Computed values

KCdUCl6 in P-31c, trigonal was studied in r2SCAN+U, where its saturation magnetisation μ_0M_s equals 0.12 T.

Within r2SCAN+U+rVV10, RbLi2MoBr8 in P-1 is found to have a saturation magnetisation μ_0M_s of 0.034 T and a spin polarisation at the Fermi level of 92 %.

Ba4PtSBr2 in P2/m, monoclinic was studied in r2SCAN+rVV10, where its saturation magnetisation μ_0M_s equals 0.067 T and its spin polarisation at the Fermi level equals 44 %.

Ni3Cu in Pmmm, orthorhombic was studied in r2SCAN meta-GGA, where its saturation magnetisation μ_0M_s equals 0.52 T and its spin polarisation at the Fermi level equals -71 %.

Within r2SCAN+U+rVV10, CuPuBr6 in C2/m, monoclinic is found to have a saturation magnetisation μ_0M_s of 0.14 T.

Within r2SCAN meta-GGA, Ba2CuZnSb2F14 in C2/c, monoclinic is found to have a saturation magnetisation μ_0M_s of 0.038 T.

FeCo6Ge in P-6m2, hexagonal was studied in r2SCAN meta-GGA, where its saturation magnetisation μ_0M_s equals 1.66 T and its spin polarisation at the Fermi level equals -70 %.

Within r2SCAN meta-GGA, RhPd5Pt4 in C2/m, monoclinic is found to have a saturation magnetisation μ_0M_s of 0.35 T and a spin polarisation at the Fermi level of -20 %.

Within r2SCAN+U+rVV10, Cs2NaNiCl6 in P-3m1, trigonal is found to have a saturation magnetisation μ_0M_s of 0.043 T and a spin polarisation at the Fermi level of 100 %.

Ti3VTe6 in R-3, rhombohedral was studied in r2SCAN+rVV10, where its saturation magnetisation μ_0M_s equals 0.23 T and its spin polarisation at the Fermi level equals 39 %.

SnV3O9 in Cc, monoclinic was studied in r2SCAN+U, where its saturation magnetisation μ_0M_s equals 0.055 T.

Within r2SCAN meta-GGA, Y3Au2Si3 in Cmcm is found to have a saturation magnetisation μ_0M_s of 0.079 T and a spin polarisation at the Fermi level of 22 %.